Simulation summary

Compound, Method, Binding energy [meV/Å²], Spacing [Å], Interface dipole [eV]
Mo0.25W0.75S2 on HfSe2, r2SCAN+rVV10, 15.62, 3.436, -0.024
ScOBr on PdS2, r2SCAN+rVV10, 11.0, 3.30, -0.0177
HfNBr/PbI2 vdW heterojunction, r2SCAN+rVV10, 10.4, 3.62, -0.0162
PbO/In2Se3-down vdW heterojunction, r2SCAN+rVV10, 10.5, 3.68, -0.148
WTeS on PtSeS, r2SCAN+rVV10, 16.2, 3.31, -0.0331
GeS/MgPSe3 vdW heterojunction, r2SCAN+rVV10, 14.5, 3.48, 0.0872